Simulation summary

Compound, Space group, Case, Method, Remark, Result
cubic WO3, -, pressure: 5 GPa, MN12-SX, doubtful, hole effective mass mh* harmonically averaged over directions 1.585 m_e
HfSeHBr, R3m, "sheet, 1 layer", rVV10, -, hole effective mass mh* harmonically averaged over directions 0.561 m_e
SrCdF4, Cmcm, -, EV93, doubtful, hole effective mass mh* harmonically averaged over directions 2.806 m_e
ordered Mg0.5Cd0.25Zn0.25S, Cm, pressure: 3 GPa, DFT-PBEsol, -, hole effective mass mh* harmonically averaged over directions 0.483 m_e
AgAuCuTaTe4, P222, -, DFT-PBEsol, -, hole effective mass mh* harmonically averaged over directions 0.378 m_e; GH 16.55 GPa; Hill-averaged Young's modulus 41.72 GPa; Poisson's ratio (Voigt–Reuss–Hill average) 0.261; aggregate compressional wave velocity VP 2.576 km s⁻¹
SrBi2O4, C2/m, -, DFT (LDA), doubtful, hole effective mass mh* harmonically averaged over directions 2.034 m_e
CaPbTl2Se2Br2, R3m, superlattice with 1/1 periodicity, MVS, -, hole effective mass mh* harmonically averaged over directions 0.401 m_e
CsRbLiInH6, P3m1, -, PBEsol+D3(BJ)+SOC, -, hole effective mass mh* harmonically averaged over directions 0.763 m_e